Calculated properties

compound	space group	system	theory	formation energy E$_{f}$ of the defect with charge +1 for a Fermi level at the top of the valence band [eV]	formation energy E$_{f}$ of the defect with charge 0 for a Fermi level at the top of the valence band [eV]	formation energy E$_{f}$ of the defect with charge -1 for a Fermi level at the top of the valence band [eV]
In1 Sb1 Se1	Pm, No. 6	antimony vacancy (V$_\text{Sb}$), 1a position (0.2, 0, 0.39), optimal growth conditions for forming this defect	r²SCAN+rVV10 with HSE06 band edges	1.52	1.48	2.11